1. CaCu5 (space group P6/mmm): r2SCAN unit cell volume 88.44 Å³, number of atoms in the cell 6